Computed values

At the DFT (LDA) level, BiAsSeTe₂ (R3̄m) shows a cell volume (hexagonal axes) of 845.2 Å³ and a number of atoms in the cell of 30.
At the DFT (PBE) level, Sn₂GeC₃N₈ (Pm) shows a cell volume (Z = 1) of 143.5 Å³.
At the DFT (PBE) level, Cd₃SSeTe (Imm2) shows a cell volume (12 atoms) of 367.3 Å³.
According to PET-MAD-S 1.6 (machine-learned potential), Ag₂PbBr₄ (C2/m) has a cell volume (14 atoms) of 443.4 Å³.